First-principles data

| formula | space group | functional | result |
|---|---|---|---|
| rhombohedral Ce3K3MgSe8 | R-3m | r2SCAN+rVV10 | mean Bader basin volume (K) 22.1 Å³; mean Bader basin volume (Ce) 20.0 Å³; mean Bader basin volume (Mg) 6.6 Å³; mean Bader basin volume (Se) 40.2 Å³ |
| BaCoNb2O8 | P-1 | r2SCAN+U | mean Bader basin volume (Ba) 26.1 Å³; mean Bader basin volume (Co) 6.6 Å³; mean Bader basin volume (Nb) 10.1 Å³; mean Bader basin volume (O) 15.3 Å³ |
| orthorhombic Ba3FO2 | Immm | r²SCAN | mean Bader basin volume (Ba) 26.3 Å³; mean Bader basin volume (O) 16.7 Å³; mean Bader basin volume (F) 14.7 Å³ |
| tetragonal AlIn5Mg4 | P4/m | r²SCAN | mean Bader basin volume (Mg) 7.9 Å³; mean Bader basin volume (In) 32.6 Å³; mean Bader basin volume (Al) 30.6 Å³ |
| FeB-type thorium monosilicide | - | r²SCAN | mean Bader basin volume (Th) 25.4 Å³; mean Bader basin volume (Si) 23.3 Å³ |
| tetragonal CoInSc2 | P4/mmm | r²SCAN | mean Bader basin volume (Sc) 12.0 Å³; mean Bader basin volume (Co) 22.8 Å³; mean Bader basin volume (In) 29.6 Å³ |
| ZnAl5S8 | F-43m | r²SCAN | mean Bader basin volume (Zn) 13.2 Å³; mean Bader basin volume (Al) 5.1 Å³; mean Bader basin volume (S) 26.6 Å³ |
| monoclinic AlP2RbS7 | C2 | r2SCAN+rVV10 | mean Bader basin volume (Rb) 28.3 Å³; mean Bader basin volume (Al) 4.7 Å³; mean Bader basin volume (P) 10.2 Å³; mean Bader basin volume (S) 29.6 Å³ |
| orthorhombic BrI3Li4 | Pmn21 | r2SCAN+rVV10 | mean Bader basin volume (Li) 4.1 Å³; mean Bader basin volume (I) 58.2 Å³; mean Bader basin volume (Br) 47.5 Å³ |
| orthorhombic LaO3 | Cmcm | r²SCAN | mean Bader basin volume (La) 18.2 Å³; mean Bader basin volume (O) 11.9 Å³ |
| tetragonal GePt5Y | P4/mmm | r²SCAN | mean Bader basin volume (Y) 12.1 Å³; mean Bader basin volume (Pt) 19.1 Å³; mean Bader basin volume (Ge) 11.1 Å³ |
| orthorhombic Al8Rh2Ti | Immm | r²SCAN | mean Bader basin volume (Ti) 12.3 Å³; mean Bader basin volume (Rh) 31.9 Å³; mean Bader basin volume (Al) 11.5 Å³ |